Simulation summary

When BaPdIn4 (space group Cmcm) is calculated with the RPA on formation and cohesion (on r2SCAN's orbitals), the E$_{coh}$ (RPA) is 3.06 eV per atom.
We ran PBEsol on Re$_{6}$AlGe (space group Pm$\bar{3}$) and found that its minimum optical phonon frequency ω$_{min}$ at the Γ point (imaginary modes negative) is 37.18 cm^-1.
When Rb$_{2}$AmCl$_{6}$ (space group I4/m) is calculated with r2SCAN+rVV10, the energy above the ground-state hull is 14 meV per atom, the atomisation energy per atom is 3.51 eV per atom, the volumetric mass density is 3.87 g/cm3 and the E$_{form}$ (SOC) is -2.186 eV per atom.
When Cs$_{3}$Ag$_{2}$I (space group P4/mmm) is calculated with HSE06, the calculated E$_{g}$ is 0.42 eV.
We ran MACE-MPA-0 (machine-learned potential) on CoPd$_{2}$PtS$_{6}$ (space group R$\bar{3}$) and found that its average volume per atom is 18.0 Å^3/atom.
We ran HSE06 on a (110)-oriented surface of Ba$_{3}$SrTi$_{4}$O$_{12}$ (space group I4mm) (top layer a half-occupied layer of O, then BaSrTi$_{2}$O$_{2}$, from the bulk band edges) and found that its surface ionization potential is 6.86 eV.
As measured, Y2Se3 (Fddd) has a density of 5.13 g/cm³. When Y$_{2}$Se$_{3}$ (space group C2/m) is calculated with r2SCAN+rVV10, the modulus of rigidity (G) is 30.8 GPa, the Young's modulus of elasticity is 75.6 GPa, the Poisson's ratio σ is 0.23, the volumetric mass density is 4.84 g/cm3, the bulk modulus (K) is 46.2 GPa and the A^U is 0.27.
When Ba$_{5}$Ga$_{5}$Pb (space group P$\bar{6}$m2) is calculated with r2SCAN, the modulus of rigidity (G) is 19 GPa and the Young's modulus of elasticity is 48 GPa.
When ScPd$_{4}$Ga$_{3}$ (space group R$\bar{3}$m) is calculated with r2SCAN, the shortest Pd–Ga bond length is 2.49 Å and the shortest Sc–Pd bond length is 2.79 Å.
When Fe$_{3}$Co (space group P4/mmm) is calculated with r2SCAN, the F$_{vib}$(50 K) is 43 meV per atom, the F$_{vib}$(100 K) is 42 meV per atom, the F$_{vib}$(200 K) is 31 meV per atom, the F$_{vib}$(298 K) is 11 meV per atom, the F$_{vib}$(600 K) is -94 meV per atom and the F$_{vib}$(1000 K) is -290 meV per atom.
We ran r2SCAN on ZnInGa$_{2}$ (space group P4/mmm) and found that its ρ × λ (worst axis) is 8.42 ×10⁻¹⁶ Ω m².
When Zr$_{2}$TiNi$_{4}$Sb$_{4}$ (space group I$\bar{4}$2m) (at a temperature of 600 K) is calculated with r2SCAN, the cubic anharmonicity of the forces at classical thermal amplitudes as a percentage of the harmonic term is 19, the 4ph percentage of the scattering rate of heat-carrying modes is 5 and the coherence contribution to lattice thermal conductivity in percent is 5.
When pseudocubic Si$_{3}$P$_{4}$ (space group P$\bar{4}$3m) is calculated with r2SCAN shifted to the HSE06 gap, the static refractive index n(0) is 3.34, the electronic contribution to the dielectric constant is 11.1, the refractive index at 589 nm is 3.68, the threshold energy for direct absorption of 1 per micrometer is 1.26 eV, the calculated onset energy in excess of the band gap E$_{g}$ is 0.24 eV and the threshold energy for direct absorption of 10 per micrometer is 2.70 eV.
We ran r2SCAN on FeRh$_{2}$Pt (space group I$\bar{4}$m2) and found that its modulus of rigidity (G) is 110 GPa, its Young's modulus of elasticity is 286 GPa, its Poisson's ratio σ is 0.30, its volumetric mass density is 13.7 g/cm3, its bulk modulus (K) is 239 GPa and its A^U is 0.73.
When AcCuOsO$_{6}$ (space group P1) is calculated with HSE06, the largest absolute integrated magnetization in any Cu atomic sphere is 0.71 Bohr magnetons, the largest absolute integrated magnetization in any Os atomic sphere is 0.39 Bohr magnetons and the largest absolute integrated magnetization in any O atomic sphere is 0.15 Bohr magnetons.
We ran r2SCAN+rVV10 on Cs$_{2}$NbAtBr$_{5}$ (space group Fmm2) and found that its magnetization M is 0.00 μ_B/atom.